DFT results

Q: What does r2SCAN give for ScTi₃ (space group No. 63)?
A: The bulk modulus is 97 GPa.

Task: estimate the r2SCAN result for BiCu₃Se₃ (space group No. 148).
Answer: bulk modulus 42 GPa

Q: What does MACE-MPA-0 (machine-learned potential) give for Rh₃Ni₅ (space group No. 65)?
A: The bulk modulus is 215 GPa.

Q: What does r2SCAN give for Zr₂NiAl (space group No. 2)?
A: The bulk modulus is 124 GPa.

Q: What does r2SCAN give for BaAg₃Al (space group No. 63)?
A: The bulk modulus is 52 GPa.

Task: estimate the r²SCAN+rVV10 result for CuC₃H₆S₃I (space group No. 2).
Answer: bulk modulus 14 GPa

Q: What does r2SCAN give for VCoNi₆ (space group No. 38)?
A: The bulk modulus is 217 GPa.

Task: estimate the r2SCAN result for YHfGa₆ (space group No. 123).
Answer: bulk modulus 88 GPa

Task: estimate the r2SCAN result for CaRh2Zn4 (space group P42/mnm).
Answer: bulk modulus 102 GPa

Q: What does r2SCAN give for Mg₂Al₃Si₅ (space group No. 123)?
A: The bulk modulus is 76 GPa.

Q: What does r2SCAN give for CeOsSi (space group No. 129)?
A: The bulk modulus is 84 GPa.

Task: estimate the r2SCAN result for RhIrCuGe (space group F-43m).
Answer: bulk modulus 245 GPa

Task: estimate the r2SCAN result for ZrFe₄Ge₆ (space group No. 121).
Answer: bulk modulus 121 GPa

Task: estimate the r2SCAN result for ZrNbB₂ (space group No. 38).
Answer: bulk modulus 219 GPa

Task: estimate the r2SCAN result for Rh₆B₂P (space group No. 12).
Answer: bulk modulus 232 GPa

Q: What does r2SCAN give for HfRuPtCu (space group No. 47)?
A: The bulk modulus is 214 GPa.